crystal & space group & functional & result \\
\hline
CsCl-type IrAl & - & DFT (PBEsol) & cell volume (2 atoms) 26.70 Å³; volume per atom 13.35 Å³ \\
cubic magnesium polonide & F$\bar{4}$3m & DFT (PBEsol) & cell volume (Z = 4) 291.9 Å³ \\